Crystal & Space group & Method & Result \\
\hline
SnSb2Te4 & R-3m & LDA & cell volume V (hexagonal axes) 647.7 Å³; number of atoms in the cell 21 \\
Sr$_{8}$Si$_{3}$GeO$_{16}$ & P1 & r2SCAN & unit cell volume 400.1 Å³; number of formula units Z 1 \\
ScSiSe$_{3}$ & R$\bar{3}$ & SevenNet-0+D3(BJ) (machine-learned potential) & unit-cell volume (hexagonal axes, 30 atoms) 721.3 Å³ \\
Ge$_{2}$CO$_{6}$ & C222 & PBE & conventional cell volume 242.3 Å³; number of formula units Z 2 \\
Ag3Sn & P63/mmc & revTPSS & unit cell volume 144.8 Å³; number of atoms in the cell 8; volume per atom 18.11 Å³ \\
CsPS$_{2}$ & R$\bar{3}$m & vdW-DF-C09 & unit cell volume (hexagonal axes) 283.3 Å³; number of atoms in the cell 12; volume per atom 23.61 Å³ \\
CdSnS$_{2}$ & R3m & PET-MAD-S 1.6 (machine-learned potential) & cell volume (hexagonal axes, 12 atoms) 351.7 Å³ \\
Zr2Ni3 & Cmce & SevenNet-0 (machine-learned potential) & cell volume V 312.3 Å³; number of atoms in the cell 20; volume per atom 15.61 Å³ \\